Computed values

## orthorhombic Cu₆TiSc₅ (space group Immm), neutral V_Cu defect, Cu-rich growth conditions, 8l position at fractional coordinates 0, 0.27, 0.16
r2SCAN results
ΔE_f: 1.16 eV

## monoclinic Be₂MgSe₃ (space group Cc), neutral V_Se defect, under Se-rich growth conditions, 4a site at x = 0.35, y = 0.4, z = 0.1
r2SCAN results
ΔE_f: 4.34 eV

## Rb3Sc3PoSe5 (space group Cm), neutral Se vacancy, Se-rich
r2SCAN results
ΔE_f: 4.38 eV

## cubic NbTiBa₂O₆ (space group Fm3̄m), neutral V_Ba defect, 40-atom cell, μ_i = μ_i(pure element)
LDA results
remark: doubtful: it includes the strain energy of another functional's geometry
ΔE_f: 5.36 eV